Computed values

NaSbSe2 (space group R-3m, no. 166) / r2SCAN / net magnetic moment: 0.00 μB per formula unit
Rb4Pb3P4S15 (space group P1, no. 1) / PBEsol / net moment per formula unit: 0.00 μB
Tl2Sn2Te3 (space group R-3m) / vdW-DF-cx / magnetic moment per formula unit: 0.00 μB
Cu5FeRh6O13 (space group Pmn21) / r2SCAN+U / total spin moment per formula unit: 0.00 μB
IrSCl (space group Pmmn, no. 59) / r2SCAN+rVV10 / net magnetisation per formula unit: 0.00 μ_B
Sc2BiNiO6 (space group R3) / PBE (remark: other calculations of this phase find no net moment) / magnetic moment per formula unit: 1.0 μB
Ni11Bi3As10 (space group P2_1/m, no. 11) / r2SCAN / total spin moment: 0.00 μB per formula unit
SrPt2Al (space group Cmcm, no. 63) / PBE / magnetic moment: 0.00 μB per formula unit
MnFe2Si (space group Fm-3m) / LDA (remark: other calculations of this phase find no net moment) / magnetic moment per formula unit: 2.99 μB
KHCl2 (space group P63/mmc) / rev-vdW-DF2 / magnetic moment: 0.00 μB/formula unit
CoPd5 (space group R32, no. 155) / r2SCAN / net moment: 3.72 μB/formula unit
Ba2GaSe4 (space group P2_1/c, no. 14) / r2SCAN+rVV10 / net magnetic moment: 0.00 μB/formula unit
Lu2TeSI2 (space group P2_1/m, no. 11) / HSE06 / total spin moment: 0.00 μB per formula unit
Fe2Co4InGe (space group R-3m, no. 166) / PBEsol (remark: another spin order may be lower) / total spin moment: 10.76 μB per formula unit
Tb2MgNi2 (space group P4/mbm, no. 127) / vdW-DF-cx (remark: 4f moments left out) / total spin moment per formula unit: 0.00 μB
ThSiTe (space group I4/mmm, no. 139) / r2SCAN / net magnetic moment: 0.00 μB per formula unit
CoNiCu (space group P4mm, no. 99) / HSE06 (remark: another spin order may be lower) / net moment: 2.77 μB/formula unit
ScCo3C (space group Pm-3m, no. 221) / r2SCAN / total spin moment: 3.2 μB per formula unit
quaternary Heusler MnCoNiSn / r2SCAN+rVV10 / magnetic moment: 6.0 μB per formula unit
ZrMn2Fe4Ga6 (space group Immm, no. 71) / r2SCAN / total magnetic moment: 13.14 μB per formula unit
YMoO4 (space group I4_1/a, no. 88) / r2SCANh / magnetic moment: 0.00 μB per formula unit
VRh2Al2 (space group P4mm, no. 99) / PBE / total spin moment per formula unit: 0.00 μB
NaEuS2 (space group R-3m, no. 166) / r2SCAN / total magnetic moment per formula unit: 6.0 μB
vanadium ditelluride (VTe2) (space group P-6m2, no. 187) / TASK (remark: other calculations of this phase find no net moment) / total magnetic moment: 1.01 μB per formula unit